CuScO (space group P3) by DFT (r2SCAN) => calculated density 5.24 g/cm^3, decomposition energy (negative if stable) 109 meV atom⁻¹, atomisation energy per atom 5.72 eV atom⁻¹, electronic DOS g(E_F) 0.29 per eV per atom